First-principles data

Cu-site Er in Cu2MgSiS4 (Pmn21) was studied in r2SCAN with HSE06 band edges (remark: 4f levels left out), where its transition level (+2/0) above Ev equals 1.72 eV, its transition level (+2/0) below Ec equals 1.35 eV, its transition level (0/−2) above Ev equals 2.60 eV and its transition level (0/−2) below Ec equals 0.47 eV.
Within HSE, Ta on the Al site in CaAlTaO5 (C2/c) (remark: further charges may be stable) is found to have a transition level (+2/0) above Ev of 4.47 eV and a transition level (+2/0) below Ec of 1.07 eV.